Calculated properties

Calculations on Hf$_2$CTe (P6$_3$/mmc, no. 194) with DFT (r2SCAN) yield a cell volume V of 140.5 Å³ and a number of formula units Z of 2.
Calculations on Ti$_5$W$_4$ intermetallic (P$\bar{3}$m1, no. 164) with PET-MAD-S 1.6 (machine-learned potential) yield a cell volume V (9 atoms) of 146.1 Å³.
Calculations on CdZnSi2As4 (I-4) with r2SCAN+rVV10 yield a cell volume V (16 atoms) of 358.7 Å³.
With BEEF-vdW, we obtain for geikielite (magnesium titanium trioxide) a cell volume V (hexagonal axes, Z = 6) of 318.9 Å³.